First-principles data

- Co₄SSe₃ (Pmn2₁): DFT (LDA) DOS near EF (about ±0.4 eV) 0.751 states/eV per atom
- Co₂MnGa (P4/mmm), P4/mmm chemical order, 67% hetero-pairs: SOGGA (remark: doubtful: the result may owe much to the strain of another method's geometry) DOS near EF (about ±0.4 eV) 0.751 states/eV per atom
- ZrVAg (P4/nmm), Mo substitutional on vanadium (Mo_V), sublattice concentration 1/8: DFT-PBEsol DOS near EF (about ±0.4 eV) 0.865 states/eV per atom
- CaPd₁₂ (P6/mmm): DFT (r2SCAN) DOS near EF (about ±0.4 eV) 1.307 states/eV per atom
- Ca₂Ni₁₂P₇ (P6̄), Sr substitutional on Ca (SrCa) (15-fold site), sublattice concentration 1/4: MS-B86bl DOS near EF (about ±0.4 eV) 0.546 states/eV per atom
- MnFe₂Ga₃ (Cmmm): r²SCAN+rVV10 DOS near EF (about ±0.4 eV) 0.391 states/eV per atom, largest local magnetic moment (spin contribution) 3.303 μ_B
- Fe₃Co₅ (R3̄m): BEEF-vdW DOS near EF (about ±0.4 eV) 0.996 states/eV per atom, spin polarization P close to the Fermi level -71.77 %, largest local magnetic moment (spin contribution) 2.765 μ_B
- Hf4GaSi (I422): WC DOS near EF (about ±0.4 eV) 0.784 states/eV per atom
- NaZr₂AsTe₂ (R3̄m), neutral Na on the Te site (NaTe), 24 atoms per supercell: DFT (r2SCAN) DOS near EF (about ±0.4 eV) 0.275 states/eV per atom
- η-carbide-type Ti₄Ni₂O, Hf substitutional on Ti (HfTi) (16-fold site), sublattice concentration 1/16: DFT (r2SCAN) DOS near EF (about ±0.4 eV) 0.731 states/eV per atom, spin polarization P close to the Fermi level 21.01 %, total spin moment ms of the cell 11.42 μ_B, largest local magnetic moment (spin contribution) 0.521 μ_B
- MgTiCu₄ (P4/mmm), neutral Cu-site vacancy (VCu) (14-fold site), 24 atoms per supercell: LAK DOS near EF (about ±0.4 eV) 0.469 states/eV per atom, spin polarization P close to the Fermi level 11.54 %, largest local magnetic moment (spin contribution) 0.573 μ_B
- Hf2GaC (R3m): optB88-vdW DOS near EF (about ±0.4 eV) 0.341 states/eV per atom